DFT results

Task: estimate the PBEsol+DMFT at 600 K result for SmCuO3 (space group Pnma) (double counting: following, kelvin: 600) (remark: 4f levels left out).
Answer: magnetic-ion contribution to the states at the poorer edge of the DMFT gap (0 if there is no gap or a wide band sets it) 0.0 %

Task: estimate the PBEsol+DMFT at 600 K with a fixed double counting result for Co₉Se₈ (space group Fm3̄m).
Answer: magnetic-ion contribution to the states at the poorer edge of the DMFT gap (0 if there is no gap or a wide band sets it) 0.0 %